Simulation summary

Ra2EuB6O12 (R-3) / r²SCAN / conventional cell volume (hexagonal axes) 860.6 Å³ / number of formula units Z 3
BaCu2O2 (No. 141) / rigid-ion Morse (force field) (remark: doubtful: it relaxed to a cell whose proportions differ from the given one's by over 8%) / conventional cell volume (Z = 4) 321.0 Å³
NbTaV (No. 74) / r2SCAN+D3(BJ)-ATM / conventional cell volume (Z = 4) 201.6 Å³
GaBSb2 (No. 160) / GGA-PBEsol / conventional cell volume (hexagonal axes, Z = 3) 281.2 Å³
Heusler Co2MnSi (No. 225) / DFT-LDA / conventional cell volume (16 atoms) 167.0 Å³
ThB6 (No. 221) / r²SCAN / conventional cell volume (7 atoms) 69.30 Å³
AgAl3 (P21/m) / r2SCAN+SOC / conventional cell volume (8 atoms) 130.0 Å³
Pb5Se4Te (No. 160) / GGA-PBEsol / conventional cell volume (hexagonal axes) 947.9 Å³ / number of formula units Z 3 / volume per atom 31.60 Å³
W3Cr (Pm-3n) / GGA-PBEsol / conventional cell volume 118.7 Å³ / number of formula units Z 2
Au3VTe4 (No. 215) / r2SCAN+rVV10 / conventional cell volume (Z = 1) 235.6 Å³
Sn2Ge3Se2TeS2 (No. 8) / PET-OMat-S (machine-learned potential) / conventional cell volume 514.1 Å³ / number of atoms in the cell 20 / volume per atom 25.70 Å³
Bi3SbO8 (No. 2) / GGA-PBEsol / conventional cell volume (Z = 1) 162.9 Å³
Cd2Be2S3Se (Amm2) / r²SCAN / conventional cell volume 321.4 Å³ / number of atoms in the cell 16
NiAs-type RhTe / GGA-PBE / conventional cell volume (4 atoms) 84.60 Å³ / volume per atom 21.15 Å³
YSc4InN6 (P3m1) / r²SCAN / conventional cell volume (12 atoms) 145.4 Å³
Y5Ir4Ag (No. 123) / r²SCAN / conventional cell volume 207.3 Å³ / number of atoms in the cell 10
LuAu (Cmcm) / r²SCAN / conventional cell volume (8 atoms) 177.8 Å³ / volume per atom 22.22 Å³
NiRh2Cu6 (No. 2) / r²SCAN / conventional cell volume (Z = 1) 107.5 Å³ / volume per atom 11.95 Å³
HfF2Br2 (No. 65) / PBE+D3(BJ) / conventional cell volume (Z = 2) 287.1 Å³
Y2Bi5Ga2O11 (No. 39) / r²SCAN / conventional cell volume 1336 Å³ / number of formula units Z 4
V2Ru3Zn (No. 123) / GGA-PBEsol / conventional cell volume (Z = 1) 78.88 Å³
Ag2CuIn (No. 156) / GGA-PBE / conventional cell volume (4 atoms) 71.91 Å³
RbUO3F (No. 11) / r²SCAN / conventional cell volume (12 atoms) 200.2 Å³
Hf5MoIr4 (No. 123) / optB88-vdW / conventional cell volume 176.9 Å³ / number of atoms in the cell 10 / volume per atom 17.69 Å³
Ba2AgAuPb12 (No. 139) / r²SCAN / conventional cell volume 1076 Å³ / number of atoms in the cell 32 / volume per atom 33.63 Å³
Hf5Cu3 (No. 123) / r²SCAN / conventional cell volume (Z = 1) 144.7 Å³
Sc3BTl (No. 221) / PET-OMAD-S (machine-learned potential) / conventional cell volume 99.08 Å³ / number of atoms in the cell 5
InAlPb2 (No. 123) / PET-MAD-S 1.6 (machine-learned potential) / conventional cell volume 109.0 Å³ / number of formula units Z 1 / volume per atom 27.26 Å³
RhCu4Al5 (No. 83) / OFR2 / conventional cell volume 128.7 Å³ / number of formula units Z 1 / volume per atom 12.87 Å³
Sc3RhInGa2Ge2 (No. 38) / r²SCAN / conventional cell volume 325.3 Å³ / number of atoms in the cell 18
Mg3Ti4N4 (P-3m1) / r²SCAN / conventional cell volume (11 atoms) 136.1 Å³
C4H7I2NS2 (No. 9) / rVV10 / conventional cell volume 948.1 Å³ / number of atoms in the cell 64